Task: estimate the AMSET (on r²SCAN's bands) result for triclinic Hf7CeO16 (P1, triclinic).
Answer: photodiode hole mobility μh 7.2 cm² V⁻¹ s⁻¹